We ran HSE06+BSE on Cs2AlH5 (space group P4/mmm) and found that its binding energy of the first direct exciton is 0.914 eV and its n at 589 nm including e–h interaction is 2.020.
We ran HSE06+BSE on Hf2N2O (space group I4/mmm) and found that its binding energy of the first direct exciton is 0.326 eV, its photon energy of the first optically allowed exciton resonance is 3.015 eV and its n at 589 nm including e–h interaction is 2.427.
We ran HSE06+BSE on NaRa2O6Br (space group Fm-3m) and found that its binding energy of the first direct exciton is 1.126 eV.
We ran HSE06+BSE on ScGaN2 (space group R3m) (remark: doubtful: the k-mesh, or the interpolation on it, may be too coarse) and found that its binding energy of the first direct exciton is 0.249 eV and its photon energy of the first optically allowed exciton resonance is 3.072 eV.
We ran G0W0+BSE on ScSeF (space group C2/m) (+2.25% biaxial strain in the (001) plane, other dimensions held) and found that its binding energy of the first direct exciton is 0.374 eV and its n at 589 nm including e–h interaction is 2.533.
When the (010) face of InAlS2 (space group Ima2) (4.5 Å film) is calculated with HSE06+BSE, the binding energy of the first direct exciton is 1.099 eV and the photon energy of the first optically allowed exciton resonance is 1.863 eV.
We ran HSE06+BSE on C4H10N4S2 (space group P21/c) and found that its binding energy of the first direct exciton is 2.083 eV, its photon energy of the first optically allowed exciton resonance is 4.139 eV and its n at 589 nm including e–h interaction is 1.889.
When GeZr2TiO8 (space group Cmm2) (on the lattice of HfZr2TiO8) is calculated with G0W0+BSE, the binding energy of the first direct exciton is 0.553 eV and the n at 589 nm including e–h interaction is 2.226.
We ran HSE06+BSE on BaSrO4 (space group C2/m) (at 12 GPa) and found that its binding energy of the first direct exciton is 1.198 eV and its n at 589 nm including e–h interaction is 1.893.
When TlMnF3 (space group Pm-3m) is calculated with HSE06+BSE, the binding energy of the first direct exciton is 0.892 eV and the n at 589 nm including e–h interaction is 1.807.
We ran HSE06+BSE on reidite-type HfSiO4 and found that its binding energy of the first direct exciton is 0.855 eV, its photon energy of the first optically allowed exciton resonance is 6.011 eV and its n at 589 nm including e–h interaction is 2.032.
We ran G0W0+BSE on NaSnCl3 (space group Cm) and found that its binding energy of the first direct exciton is 1.023 eV, its photon energy of the first optically allowed exciton resonance is 4.240 eV and its n at 589 nm including e–h interaction is 1.996.
We ran HSE06+BSE on a free-standing 2D crystal of SbBO3 (space group P-1) (1 layer) and found that its binding energy of the first direct exciton is 1.635 eV and its photon energy of the first optically allowed exciton resonance is 3.735 eV.
When Li6UO6 (space group R-3m) (+3% uniaxial strain along [1-100], other dimensions held) is calculated with HSE06+BSE (remark: doubtful), the binding energy of the first direct exciton is 2.257 eV and the photon energy of the first optically allowed exciton resonance is 3.269 eV.
When K2SnPbF6 (space group Pm) is calculated with HSE06+BSE, the binding energy of the first direct exciton is 1.066 eV, the photon energy of the first optically allowed exciton resonance is 3.451 eV and the n at 589 nm including e–h interaction is 1.889.
When C6H4F4Br2P2 (space group P-1) is calculated with HSE06+BSE, the binding energy of the first direct exciton is 1.763 eV and the photon energy of the first optically allowed exciton resonance is 2.123 eV.